Calculated properties

1. AlInO$_3$ (R3m, No. 160), +2.4% biaxial strain in the (0001) plane: PW91 energy relative to the unstrained structure 12.23 meV atom⁻¹, avg. in-plane stress (+ = tension) 6.804 GPa
2. TiCdCu2S4 (I-42m), (110) in-plane biaxial strain of -2.25%: PET-MAD-S 1.6 (machine-learned potential) energy relative to the unstrained structure 6.573 meV atom⁻¹, avg. in-plane stress (+ = tension) -2.399 GPa
3. ordered Ga$_{0.5}$Al$_{0.5}$P (P3m1, No. 156), -2% biaxial strain in the (0001) plane: PET-OMat-S+D3(BJ) (machine-learned potential) energy relative to the unstrained structure 10.25 meV atom⁻¹, avg. in-plane stress (+ = tension) -4.203 GPa
4. HfZr2TiO8 (Cm), -1.2% uniaxial strain along [100]: SevenNet-0 (machine-learned potential) energy relative to the unstrained structure 0.642 meV atom⁻¹, uniaxial tensile stress (negative in compression) -1.225 GPa
5. alpha-Ta$_2$C (P$\bar{3}$m1, No. 164), +3% uniaxial strain along [0001], other dimensions held: MACE-MPA-0 (machine-learned potential) energy relative to the unstrained structure 18.41 meV atom⁻¹, uniaxial tensile stress (negative in compression) 13.41 GPa
6. ZnO, +1% uniaxial strain along [0001]: Tersoff (force field) energy relative to the unstrained structure 0.546 meV atom⁻¹, uniaxial tensile stress (negative in compression) 1.518 GPa
7. TiSe$_2$, isolated sheet, +0.5% biaxial strain in its plane: PET-OMat-S (machine-learned potential) energy relative to the unstrained structure 0.380 meV atom⁻¹, average in-plane stress (tensile positive) 0.336 N/m
8. Bi$_2$ZnBa$_2$ (Ibam, No. 72), -1.5% biaxial strain in the (010) plane: DFT-PBE energy relative to the unstrained structure 3.682 meV atom⁻¹, avg. in-plane stress (+ = tension) -1.039 GPa